Simulation summary

tetragonal K₂Fe₂GeAs₄ [P4₂/mcm, #132] was studied in r²SCAN, where its magnetic moment equals 0.00 μB/formula unit.

CsMnBi [P4/nmm] was studied in r²SCAN+rVV10, where its net magnetic moment equals 0.00 μB per formula unit.